Q: What does vdW-DF2 give for PbHOBr in P63mc, hexagonal?
A: The lowest optical phonon at the zone centre (negative if imaginary) is 23.97 cm⁻¹.

Q: What does r²SCAN give for YSc4Mg in P4/mmm, tetragonal?
A: The net magnetic moment is 0.13 μB/atom.

Task: estimate the r2SCAN+U+rVV10 result for Rb2KVCl6 in C2/m.
Answer: formation energy -1.98 eV/atom

Q: What does HSE give for BaZrAg in P4/nmm, tetragonal?
A: The volume is 31.8 Å³/atom.

Q: What does r²SCAN give for the (110) face of cubic perovskite BaSnO3 (top layer a half layer of O, then BaSnO, from the bulk band edges)?
A: The surface electron affinity is 5.23 eV.
Measurements on BaSnO3 (Pm-3m) find a surface electron affinity of 3.91 eV.

Q: What does HSE give for N replacing O in Mg2CdO3 in P-3m1, trigonal (site 2d at 1/3 2/3 0.81)?
A: The transition level below conduction band (+3/+1) is 3.18 eV, the transition level above valence band (+1/0) is 0.96 eV, the transition level below conduction band (+1/0) is 2.68 eV, the transition level above valence band (0/-1) is 1.79 eV and the transition level below conduction band (0/-1) is 1.86 eV.

Task: estimate the PET-OMAD-S (machine-learned potential) result for Rb2SrCdAs2 in P-4m2, tetragonal (remark: without LO-TO splitting).
Answer: highest zone-center phonon frequency 192 cm-1

Q: What does r2SCAN+rVV10 give for ordered InSb0.25As0.75 in P-43m, cubic?
A: The mean Bader charge (In) is 0.76 e, the mean Bader charge (Sb) is -0.56 e and the mean Bader charge (As) is -0.82 e.

Task: estimate the r2SCAN+rVV10 result for CsNaReS4 in P21/m, monoclinic.
Answer: sizes of spin moments (with spin-orbit coupling, Re) 0.44 μB and net spin moment (with spin-orbit coupling) 0.97 μB per formula unit

Task: estimate the r2SCAN+rVV10 result for a two-dimensional crystal of Sn2PtSe6 in R-3, rhombohedral (2 layers) (remark: doubtful: two programs disagree under rev-vdW-DF2).
Answer: mean spacing of the layers 6.072 Å

Q: What does GGA-PBEsol give for SnSi3 in P-6m2 (on the lattice of GeSi3)?
A: The density of states within about 0.2 eV of the Fermi level is 0.132 states/eV per atom.

Task: estimate the r²SCAN result for BaMoAsO6 in P312, trigonal.
Answer: lowest optical phonon at the zone centre (negative if imaginary) 89.35 cm⁻¹

Task: estimate the r²SCAN result for the (110) face of Co4Ni in I4/m, tetragonal (top layer a half layer of Ni, then Co).
Answer: tensile surface stress averaged over directions 1.5 N/m

Task: estimate the r²SCAN result for FeNi4Pt3 in Immm, orthorhombic.
Answer: log moment slope with log volume 0.48 and hydrostatic bulk modulus 227 GPa

Q: What does r²SCAN give for ordered Ba0.2Ca0.8O in C2/m, monoclinic?
A: The calculated band gap is 3.61 eV.

Q: What does r²SCAN give for Ag6Cu6Sb4SeS12 in I-43m?
A: The field gradient Vzz (Sb) is -22.6 ×10²¹ V/m², the field gradient's asymmetry (Sb) is 0.00, the quadrupole coupling size (Sb) is 296 MHz, the highest NQR line (Sb) is 88.9 MHz, the field gradient Vzz (Se) is 0.00 ×10²¹ V/m² and the field gradient Vzz (S) is 10.4 ×10²¹ V/m².